DFT results

When a (10-11) slab of Nb6Ni7 (ca. 8 Å thick, outermost niobium exchanged for zirconium) is calculated with DFT-PBEsol, the nearest-neighbor distance averaged over all atoms is 2.503 Å, the thickness t measured between outermost atomic centres is 7.896 Å and the first-neighbor distance from a substitutional site to the film's host atoms is 2.675 Å.

We ran DFT-PBEsol on Cr4AgHgSe8 (F-43m) (noncoplanar tetrahedral spin state) and found that its nearest-neighbor distance averaged over all atoms is 2.508 Å.

When a (110)-oriented surface of W5Mo (C2/m) (9.0 Å thick film) is calculated with DFT-r2SCAN, the nearest-neighbor distance averaged over all atoms is 2.632 Å, the extent of the slab's atomic coordinates along the surface normal is 7.595 Å and the closest atom–atom distance is 2.564 Å.

When Sn2PtS3Se3 (P3m1) (uniaxially strained by +1% along [1-100], zero transverse strain) is calculated with HSE06+D3, the nearest-neighbor distance averaged over all atoms is 2.549 Å, the shortest Se–X distance (X in the first shell) is 2.483 Å and the maximum first-shell Se–neighbour separation r_max is 2.676 Å.

When a (101)-oriented surface of RuCo4Si5 (P4/mmm) (11.1 Å thick film) is calculated with DFT-PBEsol, the nearest-neighbor distance averaged over all atoms is 2.311 Å, the extent of the slab's atomic coordinates along the surface normal is 10.71 Å and the closest atom–atom distance is 2.236 Å.

When GeSi5 (P3m1) (-2.25% biaxial strain in the (0001) plane, other dimensions held) is calculated with DFT-r2SCAN, the nearest-neighbor distance averaged over all atoms is 2.328 Å, the shortest Si–X distance (X in the first shell) is 2.323 Å and the maximum first-shell Si–neighbour separation r_max is 2.380 Å.

We ran DFT-r2SCAN on parkerite-type Pd3Bi2Se2 (uniaxially strained by +1.5% along [001], zero transverse strain) and found that its nearest-neighbor distance averaged over all atoms is 2.581 Å, its shortest Bi–X distance (X in the first shell) is 2.809 Å and its maximum first-shell Bi–neighbour separation r_max is 3.064 Å.

When GaBrI2 (Cm) (lattice fixed to that of AlBrI2) is calculated with HSE06+D3, the nearest-neighbor distance averaged over all atoms is 2.433 Å and the mean Ga-site bond distance (CN = 4) is 2.533 Å.

We ran DFT-r2SCAN on Ti2PtAl3 (Cmmm) (+1.5% shear strain between [100] and [010]) and found that its nearest-neighbor distance averaged over all atoms is 2.724 Å, its shortest Pt–X distance (X in the first shell) is 2.706 Å and its maximum first-shell Pt–neighbour separation r_max is 2.830 Å.

We ran DFT-r2SCAN on Rb2H2Se (C2/c) (on the lattice of Rb2H2Te) and found that its nearest-neighbor distance averaged over all atoms is 2.428 Å and its mean Se-site bond distance (CN = 10) is 3.719 Å.

When NiCu6 (C2/m) (+1.5% uniaxial strain along [010], other dimensions held) is calculated with DFT-r2SCAN, the nearest-neighbor distance averaged over all atoms is 2.503 Å, the shortest Ni–X distance (X in the first shell) is 2.502 Å and the maximum first-shell Ni–neighbour separation r_max is 2.555 Å.

When the (010) surface of BiTaO4 (Cm) (5.9 Å film) is calculated with DFT-HSE06, the nearest-neighbor distance averaged over all atoms is 1.921 Å, the extent of the slab's atomic coordinates along the surface normal is 4.910 Å and the closest atom–atom distance is 1.852 Å.

We ran HSE06+D3 on BiNS2F6 (Cmmm) (+2.25% shear strain between [100] and [010]) and found that its nearest-neighbor distance averaged over all atoms is 1.840 Å, its shortest F–X distance (X in the first shell) is 1.989 Å and its maximum first-shell F–neighbour separation r_max is 2.004 Å.

When the (010) surface of NbW2Mo (Immm) (9.0 Å film) is calculated with DFT-r2SCAN, the nearest-neighbor distance averaged over all atoms is 2.692 Å, the extent of the slab's atomic coordinates along the surface normal is 6.773 Å and the closest atom–atom distance is 2.650 Å.

We ran DFT-r2SCAN on Ti4MoAl3 (P4/mmm) (lattice fixed to that of Ti4MoRu3) and found that its nearest-neighbor distance averaged over all atoms is 2.666 Å and its mean Al-site bond distance (CN = 8) is 2.700 Å.

We ran DFT-r2SCAN on HfPtNiZn (F-43m) (+2% biaxial (111) strain at constant perpendicular cell length) and found that its nearest-neighbor distance averaged over all atoms is 2.677 Å, its shortest Ni–X distance (X in the first shell) is 2.650 Å and its maximum first-shell Ni–neighbour separation r_max is 2.757 Å.